cubic Ga1 In7 P8 (#216), Ga-on-In antisite defect (Ga_In), site 4a at 0 0 0, in the growth that favours it most; r2SCAN+rVV10 with HSE06 band edges; formation energy with Fermi level at valence band top (charge 0) 0.02 eV
cubic Fe3 H22 Mg4 Yb4 (#215), conduction-band electrons; r2SCAN + spin-orbit coupling (remark: The undoped crystal's own electrons and holes change the coefficient by 10 μV/K or more up to 10²¹ per cm³ at 300 K, up to 10²¹ at 600 K and up to 10²¹ at 900 K, and the second set's often at heavier doping and lower temperature too. Those values hang on the gap, and on giving electrons and holes the same relaxation time. r2SCAN can close a real gap. HSE06 gives these bands a gap of 1.35 eV); highest power factor over relaxation time (300 K) 16 ×10¹⁰ W/(m K² s); highest power factor over relaxation time (600 K) 42 ×10¹⁰ W/(m K² s); highest power factor over relaxation time (900 K) 64 ×10¹⁰ W/(m K² s)
trigonal Ag1 Al1 Ba1 F6 (#149), at 6 GPa; AM05 (remark: doubtful); hole mass (harmonic mean over directions) 6.121 m_e
hexagonal Au4 K1 Na6 (#187); DFT (r2SCAN); states at Fermi level with spin-orbit coupling 0.38 per eV per atom
tetragonal Mn2 N1 Zn2 (#123); DFT (PBEsol) (remark: without LO-TO splitting); highest zone-center phonon frequency 692 cm⁻¹
cubic Ag1 Al1 Ca1 Zn1 (#216); DFT (r2SCAN); absorption of a small sphere in water (400 to 700 nm) 18 μm²/μm³; absorption of a small sphere in water (700 to 1350 nm) 3.5 μm²/μm³
Sn2ZnN (P63/mmc); MS0 (remark: doubtful); density of states within about 0.2 eV of the Fermi level 0.368 states/eV per atom
LaGaSe2 (Pm); r2SCAN+rVV10; mean Bader basin volume (La) 21.2 Å³; mean Bader basin volume (Ga) 18.4 Å³; mean Bader basin volume (Se) 29.4 Å³